{"formula": "Ca2O5Y2", "sg": "No. 147", "xc": "DFT-r2SCAN", "cell volume [Å³]": 392.3, "number of formula units Z": 3}
{"formula": "Cs11La13N2S20Se3", "sg": "No. 6", "xc": "DFT-r2SCAN", "cell volume [Å³]": 1558, "number of formula units Z": 1}